Calculated properties

With DFT-r2SCAN, we obtain for La$_2$Pt$_6$AlSi (Pmmn, no. 59) an electrons per atom (filled shells, Al 3p) of 2.2, a band centre from the Fermi level (filled shells, Al 3p) of -3.59 eV, an electrons per atom (filled shells, Si 3p) of 2.8 and a band centre from the Fermi level (filled shells, Si 3p) of -4.49 eV.
Calculations on La$_2$Ni$_3$RhGa$_4$ (P$\bar{4}$m2, no. 115) with DFT-r2SCAN yield an electrons per atom (filled shells, Rh 4d) of 8.4, a band centre from the Fermi level (filled shells, Rh 4d) of -2.71 eV, an electrons per atom (filled shells, Ga 4s) of 1.2, a band centre from the Fermi level (filled shells, Ga 4s) of -6.63 eV, an electrons per atom (filled shells, Ga 4p) of 2.2 and a band centre from the Fermi level (filled shells, Ga 4p) of -2.81 eV.
With DFT-r2SCAN, we obtain for Nb$_8$N (P4$_2$/mnm, no. 136) an electrons per atom (filled shells, Nb 4d) of 4.1, a band centre from the Fermi level (filled shells, Nb 4d) of -1.72 eV, an electrons per atom (filled shells, N 2p) of 4.0 and a band centre from the Fermi level (filled shells, N 2p) of -5.69 eV.
Calculations on La$_3$Ir$_4$Ge$_4$ (Immm, no. 71) with DFT-r2SCAN yield an electrons per atom (filled shells, La 5d) of 2.0, a band centre from the Fermi level (filled shells, La 5d) of -2.81 eV, an electrons per atom (filled shells, La 4f) of 0.2, a band centre from the Fermi level (filled shells, La 4f) of -1.88 eV, an electrons per atom (filled shells, Ir 5d) of 8.1 and a band centre from the Fermi level (filled shells, Ir 5d) of -2.81 eV.
With DFT-r2SCAN, we obtain for Pt$_2$InGa$_3$ (Pmc2$_1$, no. 26) an electrons per atom (filled shells, Ga 4s) of 1.1, a band centre from the Fermi level (filled shells, Ga 4s) of -6.74 eV, an electrons per atom (filled shells, Ga 4p) of 2.0 and a band centre from the Fermi level (filled shells, Ga 4p) of -4.48 eV.
With r²SCAN+rVV10, we obtain for Ba$_6$As$_3$N (R$\bar{3}$, no. 148) an electrons per atom (filled shells, Ba 5p) of 6.0, a band centre from the valence band top (filled shells, Ba 5p) of -13.00 eV, an electrons per atom (filled shells, As 4s) of 1.8, a band centre from the valence band top (filled shells, As 4s) of -8.72 eV, an electrons per atom (filled shells, As 4p) of 4.8 and a band centre from the valence band top (filled shells, As 4p) of -0.79 eV.
With DFT-r2SCAN, we obtain for HfV2Fe9 (R-3m) an electrons per atom (filled shells, Hf 5d) of 3.1, a band centre from the Fermi level (filled shells, Hf 5d) of -2.70 eV, an electrons per atom (filled shells, V 3d) of 3.8, a band centre from the Fermi level (filled shells, V 3d) of -2.03 eV, an electrons per atom (filled shells, Fe 3d) of 6.8 and a band centre from the Fermi level (filled shells, Fe 3d) of -2.71 eV.
With DFT-r2SCAN, we obtain for FeNiGaAl (Pmmm, no. 47) an electrons per atom (filled shells, Fe 3d) of 7.0, a band centre from the Fermi level (filled shells, Fe 3d) of -1.86 eV, an electrons per atom (filled shells, Ni 3d) of 9.0, a band centre from the Fermi level (filled shells, Ni 3d) of -1.94 eV, an electrons per atom (filled shells, Ga 4s) of 1.1 and a band centre from the Fermi level (filled shells, Ga 4s) of -7.49 eV.